First-principles data

[constrained RPA (on r2SCAN's bands without spin)] Ru2SrO6 (#162), bands: r2scan: repulsion U in the frontier d bands by constrained RPA = 3.0 eV, Hund's coupling J in the frontier d bands by constrained RPA = 0.25 eV, ratio U/W of the frontier d bands by constrained RPA = 1.29, ratio of the cost of moving an electron between two ions to its orbitals' spread by hopping = 1.53